DFT (r2SCAN) run on HfRhPdGa [I-4m2, #119] finished: Vzz at the Hf nucleus = -4.10 ×10²¹ V/m², EFG asymmetry (Hf) = 0.00, absolute value of eQV_zz/h at the hafnium nucleus = 334 MHz, highest Hf NQR frequency = 71.6 MHz, Vzz at the Rh nucleus = -4.60 ×10²¹ V/m², EFG asymmetry (Rh) = 0.00
r²SCAN+U+rVV10 shifted to the HSE06 gap run on C6H20CuNiO16 [P-1] finished: long-wavelength refractive index = 1.55, ε_inf = 2.39, real refractive index (589 nm) = 1.56, static electronic birefringence = 0.155, birefringence at 589 nm = 0.163, νd = 71
r²SCAN+rVV10 run on MnNbOF₅·4H₂O [P2₁, #4] finished: modulus of rigidity (G) = 16 GPa, Young's modulus E = 38 GPa
r²SCAN+U run on Sr₆Cr₂RuO₁₂ [P-1, #2] finished: absolute value of eQV_zz/h at the ruthenium nucleus = 13.6 MHz, highest Ru NQR frequency = 3.80 MHz
DFT (PBEsol) run on CuAgSn2N2O2 [Pm], on the lattice of CuAgGe2N2O2 finished: min. optical phonon freq. at Γ (imag. as negative) = -56.28 cm^-1
DFT (r2SCAN) run on Pb₂HgO₂BrCl [Cm, #8] finished: distance to the convex hull = 2 meV atom⁻¹, atomisation energy per atom = 3.16 eV atom⁻¹, density = 7.83 g cm⁻³, formation energy per atom including spin-orbit coupling = -1.017 eV atom⁻¹
DFT (r2SCAN) run on Nb₉Mo₇ [Pm-3m, #221] finished: mean Nb Bader volume = 15.5 Å^3, mean Mo Bader volume = 18.5 Å^3
DFT (r2SCAN) run on Mg(HSeO₃)₂ [P2₁/c, #14] finished: absolute value of eQV_zz/h at the hydrogen nucleus = 0.174 MHz, highest H NQR frequency = 0.138 MHz, Vzz at the Se nucleus = -38.8 ×10²¹ V/m², EFG asymmetry (Se) = 0.49
hybrid DFT (HSE06) run on Gd₃B₂N₄ [Immm, #71] finished: calculated band gap = 0.0 eV
r²SCAN+U run on Cu₂NiMn₃(PO₄)₆ [P1, #1] finished: average electron effective mass = 16.00 m_e
r²SCAN+rVV10 run on RbInSe₂ [C2/c, #15] finished: distance to the convex hull = 0.0 meV atom⁻¹, atomisation energy per atom = 3.34 eV atom⁻¹, density = 4.49 g cm⁻³
hybrid DFT (HSE06) run on defect chalcopyrite ZnAl₂Se₄, (1 1 0) slab, terminated by a half-occupied layer of AlSe₂, with ZnAlSe₂ beneath, from the bulk band edges finished: CBM depth below vacuum = 4.0 eV
DFT (r2SCAN) run on Ra₃HgNb₂O₉ [P-3m1, #164] finished: calculated minimum direct band gap with spin-orbit coupling = 3.31 eV
r²SCAN with spin–orbit coupling run on C₆H₆AgN₃O₅ [P-1, #2] finished: valence-band spin splitting Δv = 0.00 meV, valence-band spin-splitting coefficient α = 0.00 eV Å, spin splitting of the conduction band = 0.00 meV, spin-splitting parameter α of the conduction band = 0.00 eV Å
DFT (r2SCAN) run on CaSc₂O₄ [Pnma, #62], T = 600 K finished: cutoff frequency for 50% of the phonon heat transport in 100 nm grains = 119 cm^-1, cutoff frequency for 90% of the phonon heat transport in 100 nm grains = 320 cm^-1
DFT (r2SCAN) run on SrCo4Sb12 [Im-3] finished: Sr 4d partial density of states at the Fermi level per eV per Sr atom = 0.17, Co 3d partial density of states at the Fermi level per eV per Co atom = 0.49, Sb 5s partial density of states at the Fermi level per eV per Sb atom = 0.062, Sb 5p partial density of states at the Fermi level per eV per Sb atom = 0.20